Computed values

Task: estimate the r2SCAN+rVV10 result for MoPt$_{2}$Se$_{5}$Te (Cm).
Answer: cell volume V 417.5 Å³ and number of formula units Z 2

Q: What does r2SCAN+rVV10 give for Y2GeI2 (R3m)?
A: The cell volume V (hexagonal axes, Z = 3) is 495.5 Å³ and the volume per atom is 33.03 Å³.

Q: What does HSE06 give for Cd3Pt4Zn (I4/mmm)?
A: The cell volume V (16 atoms) is 262.4 Å³.

Q: What does r2SCAN give for Dy5AsS5 (C2/m)?
A: The cell volume V is 516.3 Å³, the number of atoms in the cell is 22 and the volume per atom is 23.47 Å³.

Task: estimate the SCAN result for Mo (Im$\bar{3}$m).
Answer: cell volume V (2 atoms) 31.15 Å³ and volume per atom 15.58 Å³

Q: What does r2SCAN give for L10-ordered MnGa?
A: The cell volume V (2 atoms) is 28.24 Å³.

Q: What does PBEsol give for GaAl$_{2}$As$_{3}$ (Imm2)?
A: The cell volume V (Z = 2) is 274.1 Å³.

Q: What does r2SCAN give for Nb$_{2}$W$_{6}$Mo$_{3}$ (C2/m)?
A: The cell volume V (22 atoms) is 355.4 Å³.

Q: What does LDA give for Mg$_{4}$SeTe$_{3}$ (I$\bar{4}$2m)?
A: The cell volume V (16 atoms) is 489.1 Å³.

Task: estimate the PET-MAD-S 1.6 (machine-learned potential) result for HfWO5 (Pm).
Answer: cell volume V (7 atoms) 94.58 Å³

Q: What does PET-OMat-S (machine-learned potential) give for NbPSe (Immm)?
A: The cell volume V (12 atoms) is 212.9 Å³ and the volume per atom is 17.74 Å³.

Q: What does PET-OMat-S (machine-learned potential) give for TiVF$_{6}$ (I4/mmm)?
A: The cell volume V (Z = 2) is 252.4 Å³.